Q: What does r2SCAN with spin–orbit coupling give for BaP8 [P-1] (remark: The undoped crystal's own electrons and holes change the coefficient by 10 μV/K or more up to 10¹⁸ per cm³ at 900 K, and the second set's often at heavier doping and lower temperature too. Those values hang on the gap, and on giving electrons and holes the same relaxation time. r2SCAN usually makes a gap too narrow. HSE06 gives these bands a gap of 1.44 eV)?
A: The Seebeck coefficient at zero doping and T = 600 K is -103 uV/K and the Seebeck coefficient at zero doping and T = 900 K is -76 uV/K.

Task: estimate the r2SCAN with spin–orbit coupling result for CdGeN2 [Pna21].
Answer: thermopower S (undoped, a direction, 900 K) -667 uV/K, intrinsic Seebeck coefficient along the b axis at 900 K -713 uV/K and intrinsic c-axis thermopower at 900 K -591 uV/K

Task: estimate the HSE06 with spin–orbit coupling result for ordered Hg0.5Cd0.5Te [I-42d].
Answer: thermopower S (undoped, a direction, 300 K) -630 uV/K, thermopower S (undoped, a direction, 600 K) -306 uV/K, thermopower S (undoped, a direction, 900 K) -200 uV/K, intrinsic c-axis thermopower at 300 K -629 uV/K, intrinsic c-axis thermopower at 600 K -305 uV/K and intrinsic c-axis thermopower at 900 K -199 uV/K

Q: What does HSE06 with spin–orbit coupling give for Ru3Sb2Zr2 [R3m]?
A: The thermopower S (undoped, a direction, 900 K) is 563 uV/K and the intrinsic c-axis thermopower at 900 K is 464 uV/K.

Task: estimate the r2SCAN with spin–orbit coupling result for CN2OSn2 [Pccn].
Answer: thermopower S (undoped, a direction, 900 K) -164 uV/K and intrinsic Seebeck coefficient along the b axis at 900 K -118 uV/K

Q: What does HSE06 with spin–orbit coupling give for orthorhombic Sb2Se3 [Pnma]?
A: The Seebeck coefficient at zero doping and T = 900 K is -381 uV/K.

Q: What does r2SCAN with spin–orbit coupling give for Cd2O3Zn [Imm2] (remark: The undoped crystal's own electrons and holes change the coefficient by 10 μV/K or more up to 10¹⁸ per cm³ at 300 K, up to 10²⁰ at 600 K and up to 10²⁰ at 900 K, and the second set's often at heavier doping and lower temperature too. Those values, of which some even have their sign reversed, hang on the gap, and on giving electrons and holes the same relaxation time. r2SCAN usually makes a gap too narrow. HSE06 gives these bands a gap of 1.25 eV)?
A: The Seebeck coefficient at zero doping and T = 300 K is -296 uV/K, the Seebeck coefficient at zero doping and T = 600 K is -146 uV/K and the Seebeck coefficient at zero doping and T = 900 K is -107 uV/K.

Q: What does HSE06 with spin–orbit coupling give for B36CMg3Si9 [R3m]?
A: The Seebeck coefficient at zero doping and T = 900 K is -468 uV/K.

Q: What does HSE06 with spin–orbit coupling give for Ga3AsTe2Se [Cm]?
A: The undoped Seebeck coefficient along the best-conducting direction at 900 K is -151 uV/K, the intrinsic Seebeck coefficient along the second most conductive axis at 900 K is -652 uV/K and the Seebeck coefficient S of the undoped material at 900 K along the principal axis of lowest conductivity is -668 uV/K.

Task: estimate the r2SCAN with spin–orbit coupling result for Ba2PbUO6 [Fm-3m] (remark: The undoped crystal's own electrons and holes change the coefficient by 10 μV/K or more up to 10¹⁸ per cm³ at 900 K, and the second set's often at heavier doping and lower temperature too. Those values hang on the gap, and on giving electrons and holes the same relaxation time. r2SCAN usually makes a gap too narrow. HSE06 gives these bands a gap of 2.46 eV).
Answer: Seebeck coefficient at zero doping and T = 600 K 1010 uV/K and Seebeck coefficient at zero doping and T = 900 K 705 uV/K

Q: What does r2SCAN with spin–orbit coupling give for Sc4OsCl4 [C2/c] (remark: The undoped crystal's own electrons and holes change the coefficient by 10 μV/K or more up to 10¹⁸ per cm³ at 600 K and up to 10²⁰ at 900 K, and the second set's often at heavier doping and lower temperature too. Those values hang on the gap, and on giving electrons and holes the same relaxation time. r2SCAN usually makes a gap too narrow. HSE06 gives these bands a gap of 1.30 eV)?
A: The Seebeck coefficient at zero doping and T = 600 K is 252 uV/K and the Seebeck coefficient at zero doping and T = 900 K is 225 uV/K.

Q: What does HSE06 with spin–orbit coupling give for AlBW MAB phase?
A: The Seebeck coefficient at zero doping and T = 300 K is -16 uV/K, the Seebeck coefficient at zero doping and T = 600 K is -24 uV/K and the Seebeck coefficient at zero doping and T = 900 K is -26 uV/K.

Q: What does r2SCAN with spin–orbit coupling give for BaCuLaS3 [Pnma] (remark: The undoped crystal's own electrons and holes change the coefficient by 10 μV/K or more up to 10¹⁸ per cm³ at 900 K, and the second set's often at heavier doping and lower temperature too. Those values hang on the gap, and on giving electrons and holes the same relaxation time. r2SCAN usually makes a gap too narrow)?
A: The thermopower S (undoped, a direction, 900 K) is -636 uV/K, the intrinsic Seebeck coefficient along the b axis at 900 K is -473 uV/K and the intrinsic c-axis thermopower at 900 K is -581 uV/K.

Q: What does r2SCAN with spin–orbit coupling give for ordered Mg0.8Cd0.2Te [P3m1]?
A: The Seebeck coefficient at zero doping and T = 900 K is -604 uV/K.

Q: What does r2SCAN with spin–orbit coupling give for ordered AgTe0.5Se0.5 [Cm] (remark: The undoped crystal's own electrons and holes change the coefficient by 10 μV/K or more up to 10²¹ per cm³ at 300 K, up to 10²¹ at 600 K and up to 10²¹ at 900 K, and the second set's often at heavier doping and lower temperature too. Those values, of which some even have their sign reversed, hang on the overlap, and on giving electrons and holes the same relaxation time. r2SCAN can close a real gap. HSE06 gives these bands no gap)?
A: The Seebeck coefficient at zero doping and T = 300 K is -10 uV/K, the Seebeck coefficient at zero doping and T = 600 K is -19 uV/K and the Seebeck coefficient at zero doping and T = 900 K is -25 uV/K.

Q: What does r2SCAN with spin–orbit coupling give for KTlO2 [R-3m] (remark: The undoped crystal's own electrons and holes change the coefficient by 10 μV/K or more up to 10¹⁸ per cm³ at 900 K, and the second set's often at heavier doping and lower temperature too. Those values hang on the gap, and on giving electrons and holes the same relaxation time. r2SCAN usually makes a gap too narrow. HSE06 gives these bands a gap of 2.04 eV)?
A: The thermopower S (undoped, a direction, 900 K) is -526 uV/K and the intrinsic c-axis thermopower at 900 K is -642 uV/K.

Q: What does HSE06 with spin–orbit coupling give for WGe2 [Pnma]?
A: The intrinsic c-axis thermopower at 600 K is -12 uV/K and the intrinsic c-axis thermopower at 900 K is -24 uV/K.

Q: What does r2SCAN with spin–orbit coupling give for MgN2Ti [Pnma] (remark: The undoped crystal's own electrons and holes change the coefficient by 10 μV/K or more up to 10¹⁸ per cm³ at 900 K, and the second set's often at heavier doping and lower temperature too. Those values hang on the gap, and on giving electrons and holes the same relaxation time. r2SCAN usually makes a gap too narrow. HSE06 gives these bands a gap of 1.65 eV)?
A: The thermopower S (undoped, a direction, 600 K) is 184 uV/K, the thermopower S (undoped, a direction, 900 K) is 146 uV/K, the intrinsic Seebeck coefficient along the b axis at 600 K is 162 uV/K, the intrinsic Seebeck coefficient along the b axis at 900 K is 126 uV/K, the intrinsic c-axis thermopower at 600 K is 539 uV/K and the intrinsic c-axis thermopower at 900 K is 348 uV/K.

Task: estimate the HSE06 with spin–orbit coupling result for Hf2TiNi4Sb4 [I-42m].
Answer: thermopower S (undoped, a direction, 600 K) 264 uV/K, thermopower S (undoped, a direction, 900 K) 125 uV/K, intrinsic c-axis thermopower at 600 K -703 uV/K and intrinsic c-axis thermopower at 900 K -404 uV/K

Q: What does HSE06 with spin–orbit coupling give for Br2PdSe6 [P-1]?
A: The Seebeck coefficient at zero doping and T = 900 K is -268 uV/K.

Task: estimate the HSE06 with spin–orbit coupling result for Bi3O2S3 [I4/mmm].
Answer: thermopower S (undoped, a direction, 300 K) -466 uV/K, thermopower S (undoped, a direction, 600 K) -243 uV/K and thermopower S (undoped, a direction, 900 K) -165 uV/K

Q: What does r2SCAN with spin–orbit coupling give for Ag2HgSnTe2S2 [Fmm2] (remark: The undoped crystal's own electrons and holes change the coefficient by 10 μV/K or more up to 10¹⁹ per cm³ at 300 K, up to 10²⁰ at 600 K and up to 10²⁰ at 900 K, and the second set's often at heavier doping and lower temperature too. Those values, of which some even have their sign reversed, hang on the overlap, and on giving electrons and holes the same relaxation time. r2SCAN can close a real gap. HSE06 gives these bands a gap of 0.29 eV)?
A: The Seebeck coefficient at zero doping and T = 300 K is 0 uV/K, the Seebeck coefficient at zero doping and T = 600 K is -12 uV/K and the Seebeck coefficient at zero doping and T = 900 K is -22 uV/K.

Task: estimate the HSE06 with spin–orbit coupling result for ScNbS4 [C2/m].
Answer: Seebeck coefficient S of the undoped material at 300 K along the principal axis of lowest conductivity -13 uV/K, Seebeck coefficient S of the undoped material at 600 K along the principal axis of lowest conductivity 250 uV/K and Seebeck coefficient S of the undoped material at 900 K along the principal axis of lowest conductivity 320 uV/K

Task: estimate the r2SCAN with spin–orbit coupling result for Sb4Se3 [R-3m] (remark: The undoped crystal's own electrons and holes change the coefficient by 10 μV/K or more up to 10¹⁹ per cm³ at 300 K, up to 10²⁰ at 600 K and up to 10²⁰ at 900 K, and the second set's often at heavier doping and lower temperature too. Those values, of which some even have their sign reversed, hang on the gap, and on giving electrons and holes the same relaxation time. r2SCAN usually makes a gap too narrow. HSE06 gives these bands a gap of 0.04 eV).
Answer: thermopower S (undoped, a direction, 300 K) 36 uV/K, thermopower S (undoped, a direction, 600 K) 16 uV/K, intrinsic c-axis thermopower at 300 K 108 uV/K and intrinsic c-axis thermopower at 600 K 33 uV/K